DFT results

PET-MAD-S 1.6 (machine-learned potential) run on monoclinic Nb2Hf2Ge3 in C2/m finished: bulk modulus = 138 GPa
r2SCAN run on SrTeO4 in Pbcn finished: bulk modulus = 83 GPa
HSE06 run on Zr3W2 in I4/mmm finished: bulk modulus = 111 GPa
PBEsol run on trigonal Au4Ba3Sr in P3m1 finished: bulk modulus = 22 GPa
r²SCAN+rVV10 run on rhombohedral MoTeS in R3m finished: bulk modulus = 51 GPa
r2SCAN run on monoclinic Nb2TaSc3C6 in C2/m finished: bulk modulus = 238 GPa
r²SCAN+rVV10 run on hexagonal SnAgLa3Se7 in P63 finished: bulk modulus = 56 GPa
r2SCAN run on Zr3RhPd2 in Cmmm finished: bulk modulus = 152 GPa
r²SCAN+U run on monoclinic Cd4CuO5 in C2/c finished: bulk modulus = 148 GPa
r2SCAN run on hexagonal BeNaAs in P63/mmc finished: bulk modulus = 48 GPa
BEEF-vdW run on antifluorite Be2C finished: bulk modulus = 209 GPa
r2SCAN run on orthorhombic Pd2LaBa in Amm2 finished: bulk modulus = 34 GPa